{"formula": "LaPd2Zn4", "sg": "P42/mnm", "xc": "r2SCAN", "unit cell volume [Å³]": 244.2, "number of formula units Z": 2}
{"formula": "trigonal KNaMnF₆", "sg": "P321", "xc": "PBE+U", "unit cell volume [Å³]": 446.6, "number of formula units Z": 3}
{"formula": "cubic Cd₄Se₃S", "sg": "P4̄3m", "xc": "r²SCAN+rVV10", "unit cell volume [Å³]": 220.2, "number of formula units Z": 1}
{"formula": "triclinic Tl₂AlTeI₃", "sg": "P1̄", "xc": "r²SCAN+rVV10", "unit cell volume [Å³]": 554.0, "number of formula units Z": 2}
{"formula": "beta-LiRhO₂", "xc": "r2SCAN", "unit cell volume (64 atoms) [Å³]": 609.9}
{"formula": "tetragonal MnFe", "sg": "P4/mmm", "xc": "PBE", "remark": "doubtful", "unit cell volume (2 atoms) [Å³]": 21.14}
{"formula": "Ta2NbSi2", "sg": "P4/mbm", "xc": "r2SCAN", "unit cell volume (Z = 2) [Å³]": 157.3}
{"formula": "orthorhombic Ba₃Ga₂Ge₂", "sg": "Immm", "xc": "MACE-MPA-0 (machine-learned potential)", "unit cell volume (Z = 2) [Å³]": 438.7}
{"formula": "NaO", "sg": "P63/mmc", "xc": "r2SCAN", "unit cell volume (8 atoms) [Å³]": 97.58}
{"formula": "trigonal PbSi₃C₂Ge₂", "sg": "P3m1", "xc": "PET-MAD-S 1.6 (machine-learned potential)", "unit cell volume (Z = 1) [Å³]": 130.3, "volume per atom [Å³]": 16.29}
{"formula": "rocksalt ThN", "sg": "Fm3̄m", "xc": "LDA", "unit cell volume (Z = 4) [Å³]": 133.2, "volume per atom [Å³]": 16.65}
{"formula": "Sb3Al5N7P", "sg": "P3m1", "xc": "PET-OMAD-S (machine-learned potential)", "unit cell volume (16 atoms) [Å³]": 218.5}
{"formula": "monoclinic Ni₃Pd₂Cu", "sg": "C2/m", "xc": "r2SCAN", "unit cell volume [Å³]": 294.7, "number of formula units Z": 4}
{"formula": "tetragonal AgCuZnPbSe₄", "sg": "I4̄", "xc": "HSE06", "unit cell volume [Å³]": 410.6, "number of formula units Z": 2}
{"formula": "α-GeSe", "sg": "Pnma", "xc": "LDA", "unit cell volume [Å³]": 173.0, "number of formula units Z": 4, "volume per atom [Å³]": 21.63}
{"formula": "orthorhombic Bi₂WO₆", "sg": "Pca2₁", "xc": "r²SCAN+rVV10", "unit cell volume (36 atoms) [Å³]": 483.1}
{"formula": "rocksalt SnSb", "xc": "LDA", "unit cell volume (Z = 4) [Å³]": 220.7}
{"formula": "rhombohedral Pt₃Ga₂", "sg": "R3̄m", "xc": "r2SCAN", "unit cell volume (hexagonal axes) [Å³]": 502.2, "number of atoms in the cell": 30}
{"formula": "orthorhombic CaLa₂Ni₂", "sg": "Cmmm", "xc": "MACE-MPA-0 (machine-learned potential)", "unit cell volume (10 atoms) [Å³]": 266.4, "volume per atom [Å³]": 26.64}
{"formula": "orthorhombic CsBeBr₃", "sg": "Cmc2₁", "xc": "r2SCAN", "unit cell volume (20 atoms) [Å³]": 675.9}
{"formula": "CaZnHf2O6", "sg": "P4/mmm", "xc": "MACE-MPA-0 (machine-learned potential)", "unit cell volume (Z = 1) [Å³]": 136.3}
{"formula": "SmNiP", "sg": "P63/mmc", "xc": "PBE", "unit cell volume (12 atoms) [Å³]": 213.6, "volume per atom [Å³]": 17.80}
{"formula": "PdSn4", "sg": "Ccce", "xc": "r2SCAN", "unit cell volume [Å³]": 483.1, "number of formula units Z": 4}
{"formula": "Ti3IrCo2", "sg": "P4/mmm", "xc": "PET-OMat-S (machine-learned potential)", "unit cell volume [Å³]": 83.47, "number of formula units Z": 1}
{"formula": "monoclinic GaAlSnO₅", "sg": "Cm", "xc": "r2SCAN", "unit cell volume [Å³]": 200.6, "number of formula units Z": 2}
{"formula": "orthorhombic Sc₄Zr₂Ni₂In", "sg": "Immm", "xc": "PBE", "unit cell volume [Å³]": 736.2, "number of formula units Z": 4}
{"formula": "MnIr2Al4", "sg": "R-3m", "xc": "r2SCAN", "unit cell volume (hexagonal axes, 21 atoms) [Å³]": 313.2, "volume per atom [Å³]": 14.91}
{"formula": "AlO2H", "sg": "R-3m", "xc": "PBE", "unit cell volume (hexagonal axes) [Å³]": 94.32, "number of atoms in the cell": 12, "volume per atom [Å³]": 7.860}
{"formula": "rhombohedral Ta₅V₂C₆Si", "sg": "R3m", "xc": "r2SCAN", "unit cell volume (hexagonal axes) [Å³]": 478.9, "number of atoms in the cell": 42}
{"formula": "monoclinic Pt₂As₂O", "sg": "Cm", "xc": "r2SCAN", "unit cell volume [Å³]": 180.4, "number of formula units Z": 2}
{"formula": "rhombohedral MgCdZn₅S₇", "sg": "R3m", "xc": "HSE06", "unit cell volume (hexagonal axes) [Å³]": 885.3, "number of formula units Z": 3}
{"formula": "trigonal CsSrSbBr₆", "sg": "P312", "xc": "PET-MAD-S 1.6 (machine-learned potential)", "unit cell volume [Å³]": 402.6, "number of atoms in the cell": 9, "volume per atom [Å³]": 44.73}